Computed values

r2SCAN meta-GGA predicts that Hf2Pt4Zn3 [C2/m] has an energy above the hull (EAH) of 52 meV per atom, a cohesive energy Ec of 5.28 eV atom⁻¹, a DOS at the Fermi level of 0.28 per eV per atom, an unrenormalized Sommerfeld coefficient γ0 of 5.85 mJ/(mol K²), a ρ of 15.61 g/cm3 and an energy of formation including the spin-orbit interaction of -0.832 eV atom⁻¹.

r2SCAN meta-GGA gives Mg₄PdPt [#12] an energy above the hull (EAH) of 65 meV per atom, a cohesive energy Ec of 3.36 eV atom⁻¹, a DOS at the Fermi level of 0.32 per eV per atom, an unrenormalized Sommerfeld coefficient γ0 of 4.56 mJ/(mol K²), a ρ of 6.28 g/cm3 and an energy of formation including the spin-orbit interaction of -0.571 eV atom⁻¹.

PBEsol+DMFT gives TiWAl [#194] a γ of 3.684 mJ/(mol K²).

r2SCAN meta-GGA predicts that Rh₂In₂Ga [#127] has an energy above the hull (EAH) of 68 meV per atom, a cohesive energy Ec of 4.19 eV atom⁻¹, a DOS at the Fermi level of 0.51 per eV per atom, an unrenormalized Sommerfeld coefficient γ0 of 5.95 mJ/(mol K²) and a ρ of 9.63 g/cm3.